Mn3CoAsP3 [Pm] by r2SCAN → net magnetic moment μ 0.00 μB/atom
MnNiCuSe4 [Imma, no. 74] by r2SCAN → net magnetic moment μ 0.58 μB/atom